Computed values

compound  symmetry  system  functional  remark  result
CaCuAgGe$_2$  I$\bar{4}$m2, #119  -  r2SCAN  -  interband ε2 (0.5 eV) 28; interband ε2 (0.75 eV) 22; interband ε2 (1 eV) 18; interband ε2 (1.25 eV) 11; interband ε2 (1.5 eV) 9.6; interband ε2 (2 eV) 9.1
MgRuO4  P2/c  at 600 K  r2SCAN  -  cubic forces at classical thermal displacements percent of harmonic 22; four phonon percent of heat carrying phonons scattering 10; tunnelling percent of conductivity 14
CuAlGeSe4  I-4  holes  HSE06 + SOC  -  Seebeck coefficient at 900 K (doping 1e+18 per cm³) 756 μV/K; Seebeck coefficient at 900 K (doping 1e+19 per cm³) 558 μV/K; Seebeck coefficient at 900 K (doping 1e+20 per cm³) 362 μV/K; Seebeck coefficient at 900 K (doping 1e+21 per cm³) 182 μV/K
YPSe$_3$S  P$\bar{1}$, #2  holes  r2SCAN + SOC  -  Seebeck coefficient at 900 K (doping 1e+18 per cm³) 758 μV/K; Seebeck coefficient at 900 K (doping 1e+19 per cm³) 560 μV/K; Seebeck coefficient at 900 K (doping 1e+20 per cm³) 363 μV/K; Seebeck coefficient at 900 K (doping 1e+21 per cm³) 176 μV/K
CdS  R3m, #160  -  r2SCAN and r2SCAN+rVV10  signs depend on the cell's orientation  ions' part of the Pockels coefficient (r33) -1.33 pm/V; ions' part of the Pockels coefficient (r13) 0.67 pm/V; ions' part of the Pockels coefficient (r51) 0.63 pm/V; ions' part of the Pockels coefficient (r22) -0.31 pm/V
Ti$_2$Si$_2$CrC$_5$  P3m1, #156  -  PET-OMat-S (machine-learned potential)  -  volume 12 Å³ per atom
GaN  -  nearest-neighbor $\mathrm{Vac_{Ga}}$–$\mathrm{Zn_{Ga}}$ pair  HSE06  Zn_Ga–v_Ga(+1) can rearrange into a lower defect; the host may rearrange around Zn_Ga–v_Ga(+1); Zn_Ga–v_Ga can rearrange into a lower defect  net spin moment (charge +1) 1 μB
stannite-type Cu$_2$ZnSiTe$_4$  -  -  r2SCAN+rVV10  -  thermal pressure at 300 K (a) 1.6 MPa/K; thermal pressure at 300 K (b) 1.6 MPa/K; thermal pressure at 300 K (c) 1.7 MPa/K